## tetragonal Sc2Ni3IrSi4 in P-4m2, No. 115
r²SCAN results
elastic stiffness constant C11: 272 GPa
elastic stiffness constant C12: 102 GPa
elastic stiffness constant C13: 142 GPa
elastic stiffness constant C33: 251 GPa
elastic stiffness constant C44: 83.5 GPa
elastic stiffness constant C66: 93.2 GPa